Ba2NbTe4 (P2_1/m, no. 11) by r²SCAN+rVV10 -> mass per unit volume 5.42 g/cm³, E_compound − E_competing phases 163 meV/atom, E_coh 4.31 eV per atom, density of states at the Fermi level 0.19 per eV per atom